DFT results

## rubidium thallium copper iodide RbTlCuI3 (Cmcm, No. 63)
r2SCAN+rVV10 results
calculated energy band gap: 2.6 eV

## Nb4Ru5Co (C2/m), (010) surface, 8.4 Å film
HSE06 hybrid DFT results
density of electronic states g(E) within roughly 0.2 eV on either side of the Fermi level: 0.675 states/eV per atom

## RbIn (R-3m)
r2SCAN+rVV10 results
magnetization M: 0.0 Bohr magnetons per atom

## 3C-GeC
DFT (PBEsol) results
calculated energy band gap: 1.5 eV